We ran TM on V3NbHf2N6 (space group P3m1) and found that its theoretical bandgap is 0.00 eV. When YFe2SiP (space group I4mm) is calculated with HISS, the wavenumber of the lowest-lying optical phonon at the Brillouin zone centre (negative if imaginary) is 186.6 cm-1. We ran r²SCAN+U on MnGa2MoO6 (space group C2/c) and found that its TN is 18 K, its TMF is 64 K, its Curie-Weiss temperature θCW is -59 K, its bandwidth of the spin-wave dispersion is 7.2 meV, its spin-wave velocity vsw (maximum) is 2.0 km s⁻¹ and its lowest spin-wave speed c_min is 1.2 km s⁻¹. We ran r²SCAN+rVV10 on C7H6AgN5 (space group P21/c) and found that its effective mass of holes at 8° to the bc-plane normal is 5.6 m_0, its hole effective mass along the b axis is 20 m_0 and its hole effective mass at 8° from the c axis is 36 m_0. When chantalite (CaAl2SiO4(OH)4) is calculated with DFT-HSE06, the theoretical smallest valence-to-conduction band separation at the same k-point is 6.74 eV and the theoretical band gap including spin-orbit coupling is 6.70 eV. We ran PBE0 on a complex of magnesium replacing aluminum and an oxygen-site vacancy in α-alumina and found that its binding energy Eb ((Mg(Al)-V(O))⁺ from Mg(Al)⁻ + V(O)²⁺, isolated defects minus complex) is 1.24 eV, its binding energy Eb ((Mg(Al)-V(O))⁰ from Mg(Al)⁻ + V(O)⁺, isolated defects minus complex) is 0.79 eV and its binding energy Eb ((Mg(Al)-V(O))⁻ from Mg(Al)⁻ + V(O)⁰, isolated defects minus complex) is 0.19 eV. We ran DFT-r2SCAN on Ca2LaAu6 (space group P6/mmm) (remark: metallic, and in good metals electrons carry most of the heat) and found that its ratio of bulk to shear moduli (K/G) is 4.94, its vl is 2.86 km s⁻¹, its transverse wave speed cT is 1.14 km s⁻¹, its average sound velocity is 1.29 km s⁻¹, its Debye temperature TD is 135 K and its amorphous limit of the lattice thermal conductivity is 0.35 W m⁻¹ K⁻¹. We ran DFT-r2SCAN on UAsSe (space group P4/nmm) and found that its DOS at EF is 0.54 per eV per atom.